According to r2SCAN and r2SCAN+rVV10, α-Pb₃O₂(SO₄) has a highest polar LO phonon frequency of 1182 cm-1.
According to r²SCAN, hexagonal Al₃BC (P6₃/mmc) has a highest polar LO phonon frequency of 831 cm-1.
According to r²SCAN, tetragonal Hf₂TiPt₄Sb₄ (I-42m) has a highest polar LO phonon frequency of 261 cm-1.
At the r2SCAN+U and HSE06 level, CaNi4O8 (R-3m) shows a highest polar LO phonon frequency of 677 cm-1.
According to r²SCAN, Sr2Sb2O7 (Imma) has a highest polar LO phonon frequency of 753 cm-1.
According to PBEsol+U, Mg7NiO8 (P4/mmm) has a highest polar LO phonon frequency of 681 cm-1.
According to r²SCAN, hexagonal LaF₃ (P6₃/mmc) has a highest polar LO phonon frequency of 462 cm-1.
According to r2SCAN and HSE06, Ba2MgIrO6 (Fm-3m) has a highest polar LO phonon frequency of 700 cm-1.
At the r²SCAN level, Mg(ClO4)2 (P21/c) shows a highest polar LO phonon frequency of 1291 cm-1.
At the r²SCAN level, orthorhombic MgGaF₅ (C222₁) shows a highest polar LO phonon frequency of 664 cm-1.
According to r²SCAN, rhombohedral NaScS₂ (R-3m) has a highest polar LO phonon frequency of 386 cm-1.
According to r²SCAN, tetragonal MgHgS₂ (P-4m2) has a highest polar LO phonon frequency of 382 cm-1.
According to r2SCAN+U+rVV10 and HSE06, cubic Cs₂WBr₆ (Fm-3m) has a highest polar LO phonon frequency of 225 cm-1.
At the r²SCAN level, tetragonal Zr₂NiRuBi₂ (I-42d) shows a highest polar LO phonon frequency of 240 cm-1.
According to r²SCAN, Sr4SnO6 (R-3c) has a highest polar LO phonon frequency of 561 cm-1.
At the r2SCAN and r2SCAN+rVV10 level, CsCuO (Cmcm) shows a highest polar LO phonon frequency of 657 cm-1.
At the r²SCAN level, olivine-type MgAl₂S₄ shows a highest polar LO phonon frequency of 541 cm-1.
At the r2SCAN and r2SCAN+rVV10 level, monoclinic Mg₃AsP (P2₁/m) shows a highest polar LO phonon frequency of 447 cm-1.
At the PBEsol+U level, rhombohedral Ni₂ScSbO₆ (R3) shows a highest polar LO phonon frequency of 697 cm-1.
At the r2SCAN+rVV10 and HSE06 level, orthorhombic CsTmCoS₃ (Cmcm) shows a highest polar LO phonon frequency of 353 cm-1.
At the r2SCAN and r2SCAN+rVV10 level, Mg2In2S5 (P-3m1) shows a highest polar LO phonon frequency of 414 cm-1.
At the r²SCAN level, triclinic Al₁₇O₂₁N₃ (P1) shows a highest polar LO phonon frequency of 984 cm-1.
At the r²SCAN level, pyrite-type PtN₂ shows a highest polar LO phonon frequency of 654 cm-1.
According to r²SCAN, LiAlSi (F-43m) has a highest polar LO phonon frequency of 419 cm-1.